Simulation summary

PET-OMAD-S (machine-learned potential) gives ordered Mg0.25Zn0.75Se (space group P-43m) a softest optical mode frequency at q = 0 (negative if unstable) of 66.88 cm-1.

PET-OMAD-S (machine-learned potential) gives H2 K1 Li1 Pd1 (space group I4mm) (remark: without LO-TO splitting) a highest optical phonon frequency at Γ of 1849 cm-1.